Simulation summary

Calculations on B4PN3 [Cm] with PBEsol yield a unit cell volume of 116.3 Å³ and a number of atoms in the cell of 16. Calculations on AlBiO3 [P4mm] with mBEEF yield a unit cell volume (5 atoms) of 59.89 Å³. Calculations on rock-salt GaN [Fm-3m] with PBEsol yield a unit cell volume (8 atoms) of 75.29 Å³. Calculations on magnetoplumbite-type Fe12SrO19 with PBEsol yield a unit cell volume (64 atoms) of 588.8 Å³. With r2SCAN, we obtain for FeO [Cmcm] a unit cell volume (Z = 4) of 89.43 Å³. With r2SCAN, we obtain for BiTi2LaO6 [I4mm] a unit cell volume of 314.9 Å³ and a number of atoms in the cell of 20. Calculations on NbTaO5 [I4mm] with PBE yield a unit cell volume of 267.6 Å³ and a number of atoms in the cell of 14. With r2SCAN, we obtain for La2PTe [R3m] a unit cell volume (hexagonal axes) of 373.1 Å³, a number of atoms in the cell of 12 and a volume per atom of 31.09 Å³. With PET-OMat-S (machine-learned potential), we obtain for FeAlGe [P4/nmm] a unit cell volume of 86.40 Å³, a number of atoms in the cell of 6 and a volume per atom of 14.40 Å³. Calculations on In2BSb3 [I-4m2] with SevenNet-l3i5 (machine-learned potential) yield a unit cell volume (12 atoms) of 354.5 Å³. With PBE, we obtain for MnTe [R-3m] a unit cell volume (hexagonal axes, 6 atoms) of 144.8 Å³. Calculations on Pb4SnSe4Te [R3m] with r2SCAN+rVV10 yield a unit cell volume (hexagonal axes) of 884.5 Å³ and a number of atoms in the cell of 30. Calculations on NaLiO2 [Cmcm] with SevenNet-l3i5 (machine-learned potential) yield a unit cell volume of 187.9 Å³ and a number of atoms in the cell of 16. With r2SCAN, we obtain for ScAl3C3 [P63/mmc] a unit cell volume (Z = 2) of 162.1 Å³. With mBEEF, we obtain for ScCeSi [I4/mmm] (remark: doubtful: the cell isn't fully relaxed) a unit cell volume (Z = 4) of 294.5 Å³. With r2SCAN, we obtain for AlCsSeS [Cc] a unit cell volume of 529.9 Å³ and a number of atoms in the cell of 16. Calculations on VMoO2 [Pc] with r2SCAN+U yield a unit cell volume (Z = 2) of 100.8 Å³. With r2SCAN+rVV10, we obtain for LuBiV2O8 [I-4m2] a unit cell volume of 321.4 Å³, a number of formula units Z of 2 and a volume per atom of 13.39 Å³. Calculations on Zr2AlC MAX phase [P63/mmc] with PBEsol yield a unit cell volume of 136.2 Å³ and a number of formula units Z of 2. Calculations on Co2CuPtRu2Si6 [Pm] with PBEsol yield a unit cell volume (12 atoms) of 165.6 Å³. Calculations on Cd2Pb2S3Te [Cm] with PET-MAD-S 1.6 (machine-learned potential) yield a unit cell volume (16 atoms) of 417.8 Å³. Calculations on pyrochlore In2Mn2O7 with r2SCAN+U yield a unit cell volume of 922.2 Å³ and a number of formula units Z of 8. Calculations on Ba4SiGeO8 [Pm] with PBEsol yield a unit cell volume of 241.3 Å³ and a number of formula units Z of 1. With r2SCAN, we obtain for Mo4Si2CN [P-3m1] a unit cell volume of 100.6 Å³ and a number of formula units Z of 1.